Computed values

ScCdAgCl6 in P-31c, trigonal was studied in r²SCAN+rVV10, where its unsigned quadrupole coupling constant (QCC) of Sc equals 0.076 MHz, its highest pure quadrupole resonance frequency of scandium equals 0.016 MHz, its electric field gradient V<sub>zz</sub> at Cl equals -8.25 ×10²¹ V/m², its Cl-site field-gradient asymmetry parameter equals 0.34, its unsigned quadrupole coupling constant (QCC) of Cl equals 16.3 MHz and its highest pure quadrupole resonance frequency of chlorine equals 8.30 MHz. Within r²SCAN+SOC, electrons in SrIn2Se2S2 in Cccm is found to have a maximum PF/τ at 300 K of 12 ×10¹⁰ W/(m K² s), a maximum PF/τ at 600 K of 28 ×10¹⁰ W/(m K² s) and a maximum PF/τ at 900 K of 42 ×10¹⁰ W/(m K² s). TiP2Se6 in R3 was studied in r²SCAN+rVV10, where its layer exfoliation energy equals 15.7 meV/Å^2, its exfoliation energy per atom equals 61 meV per atom, its monolayer ionization energy equals 6.24 eV and its monolayer EA equals 4.76 eV. Y4MnS7 in Cm was studied in DFT (r2SCAN), where its maximum local magnetic moment equals 4.35 Bohr magnetons, its magnetisation μ<sub>0M</sub> equals 0.00 T and its lowest energy among non-FM spin configurations, referenced to FM equals -8 meV per magnetic atom. Within r²SCAN+U, BaFe<sub>3</sub>(PO<sub>4</sub>)<sub>3</sub> in Imma, #74 is found to have a root-mean-square displacement of Ba along one axis at 0 K of 0.038 Å, a root-mean-square displacement of Fe along one axis at 0 K of 0.042 Å, a root-mean-square displacement of P along one axis at 0 K of 0.039 Å and a root-mean-square displacement of O along one axis at 0 K of 0.056 Å. amorphous Si85P15 oxide was studied in r²SCAN+rVV10 (remark: a learned potential made the glass; the cells have voids), where its vibrational specific heat (harmonic, T = 100 K) equals 0.260 J/g·K, its vibrational specific heat (harmonic, T = 150 K) equals 0.408 J/g·K, its vibrational specific heat (harmonic, T = 200 K) equals 0.533 J/g·K, its vibrational specific heat (harmonic, T = 250 K) equals 0.640 J/g·K, its vibrational specific heat (harmonic, T = 300 K) equals 0.730 J/g·K and its vibrational specific heat (harmonic, T = 400 K) equals 0.869 J/g·K. strontium oxyorthosilicate in I4/mcm, #140 was studied in DFT (r2SCAN) (remark: has imaginary modes), where its largest imaginary phonon frequency equals -89 cm^-1, its ω<sub>max</sub> equals 1007 cm^-1 and its ω<sub>LO</sub>,max at Γ equals 1005 cm^-1. PbGeSi<sub>6</sub> in Amm2, #38 was studied in DFT (r2SCAN), where its calculated bandgap equals 0.0 eV. Within SevenNet-0 (machine-learned potential), ScInO in R-3m (remark: doubtful: it relaxed to a cell whose proportions differ from the given one's by over 8%) is found to have a heat of formation of -2.0 eV atom⁻¹. Within DFT (r2SCAN), Sc<sub>2</sub>GaGe<sub>2</sub> in Immm, #71 is found to have a bare Drude plasma energy of 4.55 eV, a lowest bare plasma energy over all polarisations of 3.13 eV, a first (lowest) plasmon energy of 15.35 eV, an α<sub>s</sub> (opaque sample) of 44 %, a light transmittance τ<sub>v</sub> of a 10 nm layer of 25 % and a hyperbolic bandwidth of 0.00 eV. Within DFT (r2SCAN), AlB2-type yttrium disilicide is found to have a (s<sub>11</sub> + s<sub>12</sub>) at T = 0 K of 5.24 1/TPa, a S<sub>13</sub> at 0 K of -1.88 1/TPa and a S<sub>33</sub> at 0 K of 8.52 1/TPa. the (01-12) CaIn<sub>2</sub>HfO<sub>6</sub> surface in R3, #146 (terminated by O over O and 2 In, from the bulk band edges) was studied in DFT (r2SCAN), where its conduction band minimum below the vacuum level equals 3.3 eV.